{"formula": "BiGa4Au3Sr2", "sg": "P-4m2", "xc": "DFT (r2SCAN)", "zz component of the Sr electric-field-gradient tensor in its principal axis system [×10²¹ V/m²]": 2.67, "EFG asymmetry parameter η at the Sr site": 0.78, "Sr quadrupolar coupling constant C_Q (absolute value) [MHz]": 19.7, "highest pure quadrupole resonance frequency of strontium [MHz]": 3.11, "zz component of the Bi electric-field-gradient tensor in its principal axis system [×10²¹ V/m²]": -48.5, "EFG asymmetry parameter η at the Bi site": 0.00}
{"formula": "BaO3", "sg": "Aea2", "xc": "optB88-vdW", "m_e* [m₀]": 1.41}
{"formula": "Pd2ZnAl3", "sg": "P4/mmm", "xc": "DFT (r2SCAN)", "⟨q_Bader⟩(Pd) [e]": -1.88, "⟨q_Bader⟩(Zn) [e]": -0.62, "⟨q_Bader⟩(Al) [e]": 1.46}
{"formula": "CsNaSb", "sg": "I4/mmm", "xc": "r2SCAN+rVV10", "in-plane electron effective mass m*_ab [m₀]": 0.27, "m_e*[001] [m₀]": 0.32}
{"formula": "rhombohedral GaLaO3", "case": "V_La center, in the growth regime where the defect forms most readily", "xc": "r2SCAN with HSE06 band edges", "remark": "further charges may be stable", "formation energy with the Fermi level at midgap [eV]": 0.37}
{"formula": "monoclinic double perovskite NbYSr2O6", "xc": "DFT (r2SCAN)", "Fröhlich coupling constant α for electrons": 2.79, "E_b (electron polaron) [meV]": 208, "average LO phonon energy [meV]": 72}
{"formula": "YMoO3", "sg": "R-3", "xc": "r2SCAN+U", "formation energy per atom [eV atom⁻¹]": -2.9}
{"formula": "In5ScN6", "sg": "P3m1", "case": "V_In⁰ center (site 5 of 5), cell size N_atoms = 36", "xc": "DFT (r2SCAN)", "net spin magnetic moment per cell [μ_B]": 3}